At the r2SCAN level, Ti8MnCu3 (P4/mmm) shows a mean Bader basin volume V_Bader of Mn of 19.1 Å³ and a mean Bader basin volume V_Bader of Cu of 18.1 Å³.
At the r2SCAN level, Ti2Se3 (#163) shows a mean Bader basin volume V_Bader of Ti of 10.2 Å³ and a mean Bader basin volume V_Bader of Se of 27.4 Å³.
According to r2SCAN, Na2Ba6Nb2O9(PO4)2 (#164) has a mean Bader basin volume V_Bader of Na of 7.5 Å³, a mean Bader basin volume V_Bader of Ba of 23.1 Å³, a mean Bader basin volume V_Bader of Nb of 8.8 Å³, a mean Bader basin volume V_Bader of P of 2.8 Å³ and a mean Bader basin volume V_Bader of O of 14.7 Å³.
According to r2SCAN, SmPt4In (#216) has a mean Bader basin volume V_Bader of Sm of 16.6 Å³, a mean Bader basin volume V_Bader of Pt of 19.0 Å³ and a mean Bader basin volume V_Bader of In of 18.0 Å³.
According to r2SCAN, MgCu5Al2 (#123) has a mean Bader basin volume V_Bader of Mg of 5.1 Å³, a mean Bader basin volume V_Bader of Cu of 15.9 Å³ and a mean Bader basin volume V_Bader of Al of 9.4 Å³.
At the r2SCAN level, Hf2SiAs3 (#115) shows a mean Bader basin volume V_Bader of Hf of 13.3 Å³, a mean Bader basin volume V_Bader of Si of 16.7 Å³ and a mean Bader basin volume V_Bader of As of 21.7 Å³.
At the r2SCAN+rVV10 level, C5H11NO2 (#62) shows a mean Bader basin volume V_Bader of C of 8.1 Å³, a mean Bader basin volume V_Bader of H of 5.3 Å³, a mean Bader basin volume V_Bader of O of 16.9 Å³ and a mean Bader basin volume V_Bader of N of 7.2 Å³.
According to r2SCAN+rVV10, Tl3Bi2I9 (#14) has a mean Bader basin volume V_Bader of Tl of 32.1 Å³, a mean Bader basin volume V_Bader of Bi of 24.7 Å³ and a mean Bader basin volume V_Bader of I of 47.7 Å³.
At the r2SCAN+rVV10 level, LaIrSb2 (#65) shows a mean Bader basin volume V_Bader of La of 22.5 Å³, a mean Bader basin volume V_Bader of Ir of 25.3 Å³ and a mean Bader basin volume V_Bader of Sb of 26.5 Å³.
According to r2SCAN, Fe2RhCu (I4/mmm) has a mean Bader basin volume V_Bader of Fe of 10.9 Å³, a mean Bader basin volume V_Bader of Rh of 16.5 Å³ and a mean Bader basin volume V_Bader of Cu of 11.7 Å³.
At the r2SCAN+rVV10 level, Cs3TlBr6 (#14) shows a mean Bader basin volume V_Bader of Cs of 40.1 Å³, a mean Bader basin volume V_Bader of Tl of 19.4 Å³ and a mean Bader basin volume V_Bader of Br of 43.1 Å³.
According to r2SCAN, Ca3Pt3Ga8 (#71) has a mean Bader basin volume V_Bader of Ca of 13.4 Å³, a mean Bader basin volume V_Bader of Pt of 23.9 Å³ and a mean Bader basin volume V_Bader of Ga of 18.7 Å³.